CdMgSi2As4 (#82) | r²SCAN, quasi-harmonic to first order | coefficient of linear thermal expansion parallel to c at room temperature from DFT with the r2SCAN functional -1.1 ×10⁻⁶ K⁻¹